BaNiPdSi [R3m, rhombohedral] by PBEsol -> elastic modulus C13 41.77 GPa, elastic modulus C33 111.6 GPa, elastic modulus C44 13.34 GPa, directionally averaged bare plasma frequency 5.419 eV, free-carrier plasma energy in the ab plane 6.452 eV, intraband plasma frequency ωp (E ∥ c) 2.200 eV
O₆Pd₂Sr₃ [C2/c, monoclinic] by HSE06 -> calculated lowest direct bandgap 3.20 eV, calculated SOC-corrected band gap 3.19 eV
amorphous Ge₀.₃₅Sb₀.₂₅S₀.₄ by r²SCAN with HSE06's shift (remark: a learned potential made the glass; this method failed a lab check: Tauc gap, between like materials) -> calculated Tauc band gap 0.632 eV
Co₃Ga₂Ge₂(1 0 0) surface [Immm, orthorhombic] by r²SCAN+rVV10 -> work function Φ 4.8 eV
Cs3CdCl5 [I4/mcm], (110) surface, ending in half a plane of Cs2Cl2 over CsCl2, from the bulk band edges by r²SCAN+rVV10 -> surface ionization energy 6.3 eV
CsNaSb₂Zn₂ [P-3m1, trigonal] by SevenNet-l3i5 (machine-learned potential) -> B0 23 GPa
CrAl3 [I4/mmm], (110) surface by r2SCAN -> γ_surf 1.6 J/m^2
K₂PuTe₄Y [P2/m, monoclinic] by r²SCAN+rVV10 -> Pu-site μ_spin magnitude (incl. SOC) 4.79 μ_B